In in place of Si at the interface of SiO2 on Si(001), rough model, 1.69×10¹⁴ per cm²
functional: HSE06 hybrid DFT
remark: includes band bending; an idealized interface; this method failed its lab check
dopant-induced potential step at the SiO2/Si interface (positive when SiO2 bands rise relative to Si): 0.08 eV